DFT results

CaMgS2 (space group Cmcm) | r2SCAN | unit cell volume: 356.4 Å³ | number of formula units Z: 4
BaGa<sub>4</sub>Se<sub>7</sub> (space group Pc, #7) | PBEsol | cell volume V: 621.4 Å³ | number of formula units Z: 2
SrPb2Te3 (space group Immm) | LDA | volume of the unit cell (Z = 2): 399.1 Å³
ZrOS (space group I-4m2, #119) | PBEsol | volume of the conventional unit cell: 224.5 Å³ | number of formula units Z: 4
VTaHfC3 (space group P3m1) | PET-OMat-S (machine-learned potential) | volume of the unit cell: 65.35 Å³ | number of atoms in the cell: 6
Zn<sub>3</sub>GeP<sub>2</sub>Se<sub>2</sub> (space group I-42d, #122) | r2SCAN+rVV10 | cell volume: 2689 Å³ | number of atoms in the cell: 128
Li<sub>6</sub>UO<sub>6</sub> (space group R-3m, #166) | r2SCAN | unit cell volume (hexagonal axes): 445.8 Å³ | number of atoms in the cell: 39
C (space group Fd-3m, #227) | Tersoff (force field) | conventional cell volume: 45.34 Å³ | number of atoms in the cell: 8 | volume per atom: 5.667 Å³
Ag<sub>2</sub>HgGeSSe<sub>3</sub> (space group Cm, #8) | r2SCAN | unit cell volume: 409.1 Å³ | number of formula units Z: 2
bixbyite-type Cr<sub>2</sub>O<sub>3</sub> | r2SCAN+U | cell volume: 802.4 Å³ | number of atoms in the cell: 80
MnRu5Si4 (space group P4/mmm) | HSE06 (remark: not the ground state) | volume of the unit cell (Z = 1): 125.8 Å³ | volume per atom: 12.58 Å³
Cl<sub>3</sub>F (space group Cmc2<sub>1</sub>, #36) | r2SCAN+D3(BJ) | volume of the conventional unit cell (16 atoms): 378.2 Å³ | volume per atom: 23.64 Å³
CaMn<sub>2</sub>F<sub>10</sub> (space group C2, #5) | r2SCAN+U | cell volume V (26 atoms): 374.4 Å³ | volume per atom: 14.40 Å³
inverse spinel Fe<sub>2</sub>TiO<sub>4</sub> (space group Imma, #74) | PBE+D3 (remark: D3 may have made this false) | cell volume V: 296.2 Å³ | number of atoms in the cell: 28 | volume per atom: 10.58 Å³
MnIn<sub>2</sub>S<sub>2</sub>Se<sub>2</sub> (space group P1, #1) | PBEsol | cell volume V: 178.4 Å³ | number of atoms in the cell: 7
K2Cu4Sc4S9 (space group C2/m) | r2SCAN | unit-cell volume: 727.7 Å³ | number of formula units Z: 2